| formula | symmetry | method | result |
|---|---|---|---|
| WSSe | P$\bar{3}$m1 | GFN1-xTB (tight binding) | volume of the unit cell 107.7 Å³; number of formula units Z 2 |
| Mo$_2$Zn$_3$O$_9$ | P2$_1$/m | DFT (PBEsol) | volume of the conventional unit cell 411.3 Å³; number of formula units Z 2; volume per atom 14.69 Å³ |